Tl2Se3 (space group C2/c), (010) surface plane, 12.6 Å film
functional: WC
remark: doubtful: it includes the strain energy of another functional's geometry
E_surf: 0.23 J/m2

ordered LaAs0.5Sb0.5 (space group R-3m)
functional: GAM
mean atomic volume: 33.8 Å3/atom

C8H3NOS2 (space group P2_1/c)
functional: r2SCAN+rVV10
2p orbital population per C atom (occupied states): 2.6
occupied C 2p band centre relative to the VBM: -5.39 eV
1s orbital population per H atom (occupied states): 0.7
occupied H 1s band centre relative to the VBM: -6.08 eV
2p orbital population per O atom (occupied states): 4.5
occupied O 2p band centre relative to the VBM: -4.18 eV

Nd3LiSiS7 (space group P6_3)
functional: DFT (r2SCAN)
shortest Si–S distance: 2.09 Å
shortest Li–S distance: 2.60 Å
shortest Nd–S distance: 2.84 Å

Ni2CoSe4 (space group C2/m), +1% biaxial strain in the (010) plane, other dimensions held
functional: MACE-MPA-0 (machine-learned potential)
strain energy Es: 1.967 meV atom⁻¹
average in-plane normal stress (+ tensile, − compressive): 1.848 GPa

B33 NiZr (space group Cmcm)
functional: DFT (r2SCAN)
⟨V_Bader⟩(Zr): 14.6 Å3
⟨V_Bader⟩(Ni): 18.4 Å3

PtRhNi14 (space group Amm2)
functional: DFT (r2SCAN)
DOS at EF with SOC: 1.07 per eV per atom
E_coh with spin-orbit coupling: 4.63 eV per atom

SnZrCaBaO6 (space group F-43m)
functional: DFT (r2SCAN)
Bader partial charge averaged over Ba sites: 1.58 e
Bader partial charge averaged over Ca sites: 1.67 e
Bader partial charge averaged over Zr sites: 2.65 e
Bader partial charge averaged over Sn sites: 2.59 e
Bader partial charge averaged over O sites: -1.42 e